First-principles data

crystal; symmetry; method; density of states at the Fermi energy [per eV per atom]
Ta4Ir5Ga; P2/m; DFT (r2SCAN); 0.60
Ti14Ge3N12; P-6m2; DFT (r2SCAN); 0.383